First-principles data

r²SCAN+rVV10 gives Pd2 Ru1 Sn1 Te6 (#166) a density of 7.86 g/cm³, an energy above competing phases of 203 meV/atom, a cohesive energy of 3.58 eV/atom and a states at Fermi level of 0.65 per eV per atom.
r2SCAN predicts that Hf3 Mg1 N4 (#221) has a density of 11.36 g/cm³, an energy above competing phases of -18 meV/atom, a cohesive energy of 6.87 eV/atom and a states at Fermi level of 0.14 per eV per atom.
r2SCAN gives Bi1 Nd2 Pd1 (#14) (spin-unpolarized) a density of 9.02 g/cm³ and a states at Fermi level of 0.75 per eV per atom.
r2SCAN gives TlAgGeTe3 (Cc) a density of 6.04 g/cm³, an energy above competing phases of 69 meV/atom and a cohesive energy of 2.71 eV/atom.
r2SCAN predicts that WPd4 (I4/m) has a density of 13.68 g/cm³, a mean distance to the nearest neighbour of 2.714 Å, a lattice constant a of 6.216 Å, a lattice constant c of 3.831 Å and a mean distance from the W site to its 12 nearest neighbours of 2.743 Å.
r²SCAN+rVV10 gives Ag3 Cl6 Ru1 (#12) a density of 4.73 g/cm³, an energy above competing phases of 27 meV/atom and a cohesive energy of 3.11 eV/atom.
r2SCAN predicts that NdAg8Zn4 (I4/mmm) has a density of 9.27 g/cm³, an energy above competing phases of -4 meV/atom and a states at Fermi level of 0.36 per eV per atom.
When MgGeP2 (sphalerite, F-43m) is measured, the density is 2.92 g/cm³ (298 K, X-ray). r2SCAN predicts that magnesium germanium diphosphide (#122) has a density of 2.99 g/cm³, an energy above competing phases of 4 meV/atom and a cohesive energy of 3.49 eV/atom.
r2SCAN gives Ca2 Rh3 Si1 (#166) a density of 6.76 g/cm³, an energy above competing phases of -13 meV/atom, a cohesive energy of 4.93 eV/atom and a states at Fermi level of 0.43 per eV per atom.
r²SCAN+U gives CrMoO3 (P-3) a density of 6.03 g/cm³ and an energy above competing phases of 12 meV/atom.
Experimentally, KBaPO4 (Pnma) has a density of 4.14 g/cm³ (Eu-doped). r2SCAN predicts that potassium barium orthophosphate (#62) has a density of 4.13 g/cm³, an energy above competing phases of -33 meV/atom and a cohesive energy of 5.41 eV/atom.
r2SCAN gives CsCl-type MnNi a density of 7.57 g/cm³, an energy above competing phases of -65 meV/atom, a cohesive energy of 4.23 eV/atom and a states at Fermi level of 0.51 per eV per atom.
r2SCAN gives Hf1 Mg1 O5 Si1 (#15) a density of 5.057 g/cm³, a mean distance to the nearest neighbour of 1.748 Å, a lattice constant a of 7.569 Å, a lattice constant b of 8.250 Å, a lattice constant c of 7.434 Å and a β of the conventional cell of 118.4 °.
r2SCAN gives Cs1 F4 Pd1 (#15) a density of 5.06 g/cm³, an energy above competing phases of 31 meV/atom and a cohesive energy of 3.46 eV/atom.
r²SCAN+rVV10 predicts that amorphous Ca₀.₄Si₀.₃₈Al₀.₂₂Ox (remark: a learned potential made the glass) has a density of 2.76 g/cm³.
r2SCAN predicts that K2Na3Br5 (C2/m) has a density of 2.962 g/cm³, a mean distance to the nearest neighbour of 2.962 Å, a lattice constant a of 15.52 Å, a lattice constant b of 4.353 Å, a lattice constant c of 11.14 Å and a β of the conventional cell of 125.4 °.